{"compound": "I2 Mo1", "space_group": "Cmce, #64", "method": "DFT-PBE", "remark": "it relaxed far from the starting structure", "local spin moment on Mo [μB]": 0.00}